Simulation summary

With PET-OMat-S (machine-learned potential), we obtain for Ti2SnN in P63/mmc a conventional cell volume of 116.4 Å³, a number of atoms in the cell of 8 and a volume per atom of 14.55 Å³.

With PET-OMat-S (machine-learned potential), we obtain for CoGe2Ti in P4/nmm a unit-cell volume (Z = 2) of 117.3 Å³.

With DFT (r2SCAN), we obtain for Mn2O6Sn in P42/mnm a unit cell volume of 182.5 Å³ and a number of atoms in the cell of 18.

Calculations on BaKP in F-43m with DFT (r2SCAN) yield a cell volume V (12 atoms) of 445.8 Å³.

Calculations on S4SnTe2Ti2 in Cm with vdW-DF3-opt1 yield a unit cell volume (18 atoms) of 426.4 Å³ and a volume per atom of 23.69 Å³.

With DFT (r2SCAN), we obtain for Cu2HfS2Se in C2/m a unit-cell volume (24 atoms) of 465.8 Å³.

Calculations on ScTe2 in P-3m1 with rev-vdW-DF2 yield a volume of the unit cell of 88.53 Å³, a number of atoms in the cell of 3 and a volume per atom of 29.51 Å³.

With PET-OMat-S (machine-learned potential), we obtain for Ag4SnIn in P4/mmm a volume of the unit cell of 121.1 Å³ and a number of formula units Z of 1.

Calculations on LiLuO6Si2 in R-3 with r2SCAN+D3(BJ)-ATM yield a cell volume (hexagonal axes, Z = 3) of 307.5 Å³ and a volume per atom of 10.25 Å³.

With DFT (r2SCAN), we obtain for TiF2 (titanium difluoride) in Fm-3m a volume of the unit cell of 136.1 Å³ and a number of formula units Z of 4.

Calculations on LaCdIn5 in P4/mmm with r2SCAN+SOC yield a conventional cell volume of 189.7 Å³ and a number of formula units Z of 1.

Calculations on Ge4O9Sr in C2 with DFT (r2SCAN) yield a volume of the conventional unit cell of 351.1 Å³, a number of atoms in the cell of 28 and a volume per atom of 12.54 Å³.

Calculations on CuAg3P4Se4 in Pm with PET-OMat-S (machine-learned potential) yield a cell volume of 269.8 Å³ and a number of formula units Z of 1.

With DFT (r2SCAN), we obtain for SrRuO3 (SRO) in C2/m a conventional cell volume (60 atoms) of 771.6 Å³.

Calculations on Ba3Fe2O7 in I4/mmm with r2SCAN+U yield a unit cell volume of 334.6 Å³ and a number of formula units Z of 2.

With BEEF-vdW, we obtain for TmZn in Pm-3m a volume of the conventional unit cell of 43.96 Å³ and a number of atoms in the cell of 2.